First-principles data

| Crystal | Space group | Functional | Remark | Result |
|---|---|---|---|---|
| trigonal MnAg$_{2}$TeO$_{6}$ | No. 163 | r²SCAN+U | - | unit-cell volume 254.6 Å³; number of atoms in the cell 20; volume per atom 12.73 Å³ |
| rhombohedral Ag$_{3}$Co$_{3}$O$_{4}$ | No. 166 | PET-OMat-S (machine-learned potential) | not the ground state | unit cell volume (hexagonal axes, 30 atoms) 481.9 Å³ |